DFT results

Q: What does HSE06 give for Y2Pd6In (P-3m1)?
A: The unit-cell volume is 169.7 Å³ and the number of formula units Z is 1.

Q: What does PBEsol give for TaSiC2 (No. 156)?
A: The volume of the unit cell is 48.81 Å³, the number of atoms in the cell is 4 and the volume per atom is 12.20 Å³.